Calculated properties

[r2SCAN+rVV10] Bi5HfLa3(11-20) slab in P63/mcm, top layer Bi, then 2 La: electron work function = 3.39 eV
[r²SCAN] Mn5Ge in Cmmm, (110) surface, ending in Mn over Mn and Ge: electron work function = 3.58 eV
[r2SCAN+rVV10] CuFeZr3(100) slab in C2/m, film 7.8 angstroms in thickness: electron work function = 2.91 eV
[GGA-PBEsol] AuLi2(111) slab in Fm-3m: electron work function = 2.91 eV
[r²SCAN] V3B2 in P4/mbm, (111) surface: electron work function = 4.62 eV
[GGA-PBEsol] Pd4PtRh, (001) surface slab, thickness ≈ 13 Å, indices referred to the ordered cell: electron work function = 5.01 eV
[r2SCAN+rVV10] CsIn2SbAs in Pnma, (001) surface: electron work function = 3.72 eV
[r²SCAN] V4GeC2As(0001) slab in P-6m2, top layer V, then C, V and Ge: electron work function = 4.66 eV
[r²SCAN] HgCd4O5 in I4/m, (110) surface, ending in HgO over CdO: electron work function = 5.18 eV
[r2SCAN+rVV10] InSb-IV(001) slab in Cmcm, alternative termination: electron work function = 4.64 eV [observed: InSb (F-43m): work function 4.77 eV (300 K, photoelectric emission)]
[r²SCAN] MgMnZn6 in Amm2, (010) surface, 4.1 Å film (remark: doubtful): electron work function = 4.21 eV
[HSE] NiCo4(010) slab in Immm, film 7.0 angstroms in thickness (remark: doubtful: the cells may be in different spin or electronic states, so their differences needn't come from the stated change): electron work function = 4.01 eV
[GGA-PBEsol] GaNi8As2(123) slab in Immm, ISPIN = 1: electron work function = 4.90 eV
[r²SCAN] Ga4CuMg2(110) slab in P4/mmm: electron work function = 3.93 eV
[r²SCAN] Al12CoMn(100) slab in Amm2, top layer CoAl2, then Al: electron work function = 4.54 eV
[GGA-PBEsol] Al4PtRh3(110) slab in P4/mmm, film 10.4 angstroms in thickness: electron work function = 4.85 eV
[r2SCAN+rVV10] AgCuZnSnTe4 in I-4, (001) surface, ending in half a plane of Te over AgCu: electron work function = 5.12 eV
[r²SCAN] Sn3IrBa(001) slab in I4mm, top layer half a layer of Ba, then Sn: electron work function = 2.72 eV
[r²SCAN] Hf2TiPd4As4 in Pm, (10-1) surface, ending in half a plane of As over Pd: electron work function = 4.69 eV
[r²SCAN] Sc3PdPt2In3 in P-62m, (11-21) surface, ending in Pd over In: electron work function = 4.23 eV
[r2SCAN+rVV10] BiNiLa2(100) slab in Pnma, top layer Bi, then La and Ni: electron work function = 3.54 eV
[r²SCAN] HfZr4N in P63/mmc, (10-10) surface: electron work function = 3.71 eV
[HSE] Ti3W2Zn in P4/mmm, (110) surface, 9.0 Å film: electron work function = 4.79 eV
[r²SCAN] pyrite-type RhSe2 in Pa-3, (100) surface: electron work function = 4.80 eV
[r²SCAN] MoBiO4(100) slab in Cmcm, top layer MoBiO4, then MoBiO4: electron work function = 3.91 eV
[r2SCAN+SOC] CuRh3Sc4(110) slab in P4/mmm, film 9.0 angstroms in thickness: electron work function = 3.90 eV
[r²SCAN] V2GeN(10-10) slab in P63/mmc: electron work function = 3.69 eV
[r²SCAN] B2 AlIr(111) slab, top layer Ir, then Al: electron work function = 4.78 eV
[r²SCAN] LaAu4AgGa2 in R-3m, (11-20) surface, 4.4 Å film: electron work function = 4.02 eV
[r²SCAN] PtCaGe2(103) slab in Immm: electron work function = 3.72 eV
[r²SCAN] WNbTe4, nanosheet: electron work function = 5.07 eV
[GGA-PBEsol] Ir2V(001) slab in I41/amd, film 5.8 angstroms in thickness: electron work function = 5.15 eV